r2SCAN gives La2PtGa2 [C2/m] an energy above the hull (EAH) of 78 meV/atom, a cohesive energy (E_coh) of 4.77 eV per atom, a DOS at E_F of 0.72 per eV per atom, a bare Sommerfeld coefficient of 8.45 mJ/(mol K²), a crystallographic density D_x of 8.10 g cm⁻³ and a ΔE_f with SOC of -0.917 eV per atom.
r2SCAN predicts that Ca2LaPd2 [P21/m] has an energy above the hull (EAH) of 65 meV/atom, a cohesive energy (E_coh) of 3.86 eV per atom, a DOS at E_F of 0.57 per eV per atom, a bare Sommerfeld coefficient of 6.65 mJ/(mol K²) and a crystallographic density D_x of 5.05 g cm⁻³.
a learned potential, harmonic, on a structure that the potential relaxed and DFT didn't predicts that Ni1 Si4 Ta7 [Amm2] has an upper-to-lower edge frequency ratio of the lowest phonon band gap (machine-learning potential, 1 if no gap) of 1.54, a zero-point vibrational energy (ZPVE) from a machine-learning interatomic potential of 39.8 meV/atom and a vibrational entropy at 298 K by a learned potential of 358 J/(mol K).
r2SCAN predicts that L12-ordered CoNi3 has an energy above the hull (EAH) of 29 meV/atom, a cohesive energy (E_coh) of 4.66 eV per atom, a DOS at E_F of 1.27 per eV per atom, a bare Sommerfeld coefficient of 11.96 mJ/(mol K²) and a crystallographic density D_x of 9.16 g cm⁻³.
r2SCAN+rVV10 gives K8BaTe6 [I-42m] an energy above the hull (EAH) of 21 meV/atom, a cohesive energy (E_coh) of 2.91 eV per atom, a DOS at E_F of 0.30 per eV per atom, a bare Sommerfeld coefficient of 10.5 mJ/(mol K²), a crystallographic density D_x of 3.52 g cm⁻³ and a ΔE_f with SOC of -1.265 eV per atom.
r2SCAN predicts that Cs2PaU3O12 [R-3m] has an energy above the hull (EAH) of 10 meV/atom, a cohesive energy (E_coh) of 6.53 eV per atom, a DOS at E_F of 0.60 per eV per atom, a bare Sommerfeld coefficient of 25.4 mJ/(mol K²), a crystallographic density D_x of 6.59 g cm⁻³ and a ΔE_f with SOC of -3.340 eV per atom.
r2SCAN gives Pt3 Sc2 Zn2 [C2/m] an energy above the hull (EAH) of 49 meV/atom, a cohesive energy (E_coh) of 4.99 eV per atom, a DOS at E_F of 0.41 per eV per atom, a bare Sommerfeld coefficient of 6.79 mJ/(mol K²), a crystallographic density D_x of 11.37 g cm⁻³ and a ΔE_f with SOC of -0.960 eV per atom.
r2SCAN predicts that H7 Mg2 Sm1 [P41212] has a constant-volume heat capacity (Cv, 50 K) of 19 J/(mol K), a constant-volume heat capacity (Cv, 100 K) of 44 J/(mol K), a constant-volume heat capacity (Cv, 200 K) of 77 J/(mol K), a constant-volume heat capacity (Cv, 298 K) of 110 J/(mol K), a constant-volume heat capacity (Cv, 600 K) of 184 J/(mol K) and a constant-volume heat capacity (Cv, 1000 K) of 221 J/(mol K).
r2SCAN predicts that Ga4 La2 Pt3 Ti1 [P-4m2] has an energy above the hull (EAH) of 60 meV/atom, a cohesive energy (E_coh) of 5.05 eV per atom, a DOS at E_F of 0.62 per eV per atom, a bare Sommerfeld coefficient of 14.6 mJ/(mol K²), a crystallographic density D_x of 9.99 g cm⁻³ and a ΔE_f with SOC of -0.946 eV per atom.
r2SCAN, quasi-harmonic to first order, at constant pressure, with the electrons' part, if any predicts that F5 Li4 Na1 [R-3m] has a heat capacity at constant pressure at 300 K (r2SCAN) of 223 J/(mol K).
r2SCAN predicts that As2 Au2 Ba1 Ca1 [P-3m1] has an energy above the hull (EAH) of 0.0 meV/atom, a cohesive energy (E_coh) of 3.83 eV per atom, a DOS at E_F of 0.04 per eV per atom, a bare Sommerfeld coefficient of 0.48 mJ/(mol K²), a crystallographic density D_x of 8.06 g cm⁻³ and a ΔE_f with SOC of -1.048 eV per atom.
r2SCAN gives Ca2AlSbO6 [P21/c] a constant-volume heat capacity (Cv, 50 K) of 16 J/(mol K), a constant-volume heat capacity (Cv, 100 K) of 65 J/(mol K), a constant-volume heat capacity (Cv, 200 K) of 145 J/(mol K), a constant-volume heat capacity (Cv, 298 K) of 187 J/(mol K), a constant-volume heat capacity (Cv, 600 K) of 230 J/(mol K) and a constant-volume heat capacity (Cv, 1000 K) of 242 J/(mol K).
r2SCAN predicts that Fe1 Rh4 Sc3 [P4/mmm] has an energy above the hull (EAH) of 34 meV/atom, a cohesive energy (E_coh) of 5.64 eV per atom, a DOS at E_F of 0.32 per eV per atom, a bare Sommerfeld coefficient of 6.00 mJ/(mol K²) and a crystallographic density D_x of 7.94 g cm⁻³.
PBEsol+DMFT gives S2 Se6 Sn3 V1 [P2/m] a Sommerfeld coefficient of 39.20 mJ/(mol K²).
PBEsol+DMFT gives Hf1 O8 Ta1 Ti2 [C2/m] (cell parameters taken from HfTaNb2O8) a Sommerfeld coefficient of 38.88 mJ/(mol K²).
PBEsol+DMFT gives the (110) surface of Ru2AlSi [P4/mmm] (6.2 Å film) a Sommerfeld coefficient of 6.816 mJ/(mol K²).
r2SCAN gives barium tetragermanate-type BaSi4O9 [P321] a phonon entropy at 50 K of 11 J/(mol K), a phonon entropy at 100 K of 43 J/(mol K), a phonon entropy at 200 K of 119 J/(mol K), a phonon entropy at 298 K of 193 J/(mol K), a phonon entropy at 600 K of 375 J/(mol K) and a phonon entropy at 1000 K of 536 J/(mol K).
r2SCAN gives Ag4 Nb1 Zn5 [P4/mmm] an energy above the hull (EAH) of 53 meV/atom, a cohesive energy (E_coh) of 2.58 eV per atom, a DOS at E_F of 0.30 per eV per atom, a bare Sommerfeld coefficient of 7.2 mJ/(mol K²) and a crystallographic density D_x of 9.06 g cm⁻³.
r2SCAN predicts that Al1 Mn6 Ta5 [Immm] has an energy above the hull (EAH) of 55 meV/atom, a cohesive energy (E_coh) of 5.35 eV per atom, a DOS at E_F of 0.60 per eV per atom, a bare Sommerfeld coefficient of 16.9 mJ/(mol K²), a crystallographic density D_x of 12.59 g cm⁻³ and a ΔE_f with SOC of -0.128 eV per atom.
r2SCAN+rVV10 gives amorphous SiO2-K2O-B2O3-Na2O (molar ratio 66.7:20:8.7:4.7) (remark: a learned potential made the glass; the cells have voids) a vibrational entropy S_vib at 300 K of 2.24 k_B per atom and a zero-point vibrational energy of 91.6 meV/atom.
PET-OMAD, anharmonic (SCPH), at 300 K, on a structure that the potential relaxed and DFT didn't predicts that Al2 C3 Zr5 [R-3m] (temperature: 300) has a MLIP-based SCPH volume V at T = 300 K of 16.28 A^3/atom and a vibrational entropy at 300 K from SCPH with a machine-learning potential of 226 J/(mol K).
r2SCAN+rVV10 gives amorphous Al29.4Mg10.1Y2.5O58 (remark: a learned potential made the glass) a vibrational entropy S_vib at 300 K of 1.71 k_B per atom and a zero-point vibrational energy of 85.7 meV/atom.
r2SCAN, harmonic predicts that MgSnO3 [R3c] has a ratio of the frequencies just above and just below the lowest phonon gap in r2SCAN (1 for a gapless spectrum) of 1.16, a r2SCAN ZPE of 71.7 meV/atom and an entropy of lattice vibrations at 298 K at the r2SCAN level of 80.0 J/(mol K).
r2SCAN gives Pd2Zn2In [P4/mbm] an energy above the hull (EAH) of 95 meV/atom, a cohesive energy (E_coh) of 3.14 eV per atom, a DOS at E_F of 0.33 per eV per atom, a bare Sommerfeld coefficient of 3.90 mJ/(mol K²) and a crystallographic density D_x of 9.45 g cm⁻³.
r2SCAN gives B4 Co1 Zr1 [Pbam] an energy above the hull (EAH) of 0.0 meV/atom, a cohesive energy (E_coh) of 6.50 eV per atom, a DOS at E_F of 0.31 per eV per atom, a bare Sommerfeld coefficient of 4.38 mJ/(mol K²) and a crystallographic density D_x of 6.15 g cm⁻³.
r2SCAN predicts that Cu1 Pd2 Pt3 [P-3m1] has an energy above the hull (EAH) of 13 meV/atom, a cohesive energy (E_coh) of 4.94 eV per atom, a DOS at E_F of 1.42 per eV per atom, a bare Sommerfeld coefficient of 20.04 mJ/(mol K²), a crystallographic density D_x of 16.33 g cm⁻³ and a ΔE_f with SOC of -0.086 eV per atom.
PBEsol+DMFT gives B2 nickel monoaluminide (NiAl) [Pm-3m] a Sommerfeld coefficient of 1.980 mJ/(mol K²).
r2SCAN predicts that Ga1 In5 Sn1 [Imma] has a cohesive energy (E_coh) of 2.50 eV per atom, a DOS at E_F of 0.47 per eV per atom, a bare Sommerfeld coefficient of 7.77 mJ/(mol K²), a crystallographic density D_x of 6.97 g cm⁻³ and a ΔE_f with SOC of 0.080 eV per atom.
r2SCAN gives ZnIn14Ga [Cmmm] a cohesive energy (E_coh) of 2.33 eV per atom, a DOS at E_F of 0.44 per eV per atom, a bare Sommerfeld coefficient of 16.8 mJ/(mol K²) and a crystallographic density D_x of 7.22 g cm⁻³.
r2SCAN gives Ag1 Mn1 O1 S1 [P4/nmm] an energy above the hull (EAH) of 88 meV/atom, a cohesive energy (E_coh) of 3.99 eV per atom, a DOS at E_F of 0.27 per eV per atom, a bare Sommerfeld coefficient of 2.52 mJ/(mol K²) and a crystallographic density D_x of 5.40 g cm⁻³.
r2SCAN gives Ta6Mo2Os [C2/m] an energy above the hull (EAH) of 0.0 meV/atom, a cohesive energy (E_coh) of 7.76 eV per atom, a DOS at E_F of 0.44 per eV per atom, a bare Sommerfeld coefficient of 9.45 mJ/(mol K²), a crystallographic density D_x of 16.05 g cm⁻³ and a ΔE_f with SOC of -0.315 eV per atom.
r2SCAN gives Al4 Cu2 Ir1 [Cmmm] a wavenumber of the lowest-lying optical phonon at the Brillouin zone centre (negative if imaginary) of 110.4 cm^-1, an average linear thermal expansion coefficient at 300 K of 9.930 ppm/°C, a Gruneisen gamma at 300 K of 1.719, a heat capacity at 300 K under constant pressure of 160.02 J/(mol K) and a standard entropy at 298.15 K of 187.32 J/(mol K).